First-principles data

baddeleyite-type hafnium(IV) oxide, pair made of Si on the Hf site and Sc on the Hf site (Si_Hf–Sc_Hf) / PBE0 (remark: the host may rearrange around Sc_Hf–Si_Hf(+1)) / Eb (isolated defects minus complex) for (Sc_Hf-Si_Hf)^{•} from Sc_Hf^{×} + Si_Hf^{•} 0.49 eV